DFT results

crystal & symmetry & theory & g(E$_F$) [per eV per atom] \\
\hline
HfZrPd2 & Amm2 & DFT (r2SCAN) & 0.53 \\
Pd$_3$AgB & Amm2 & DFT (r2SCAN) & 0.31 \\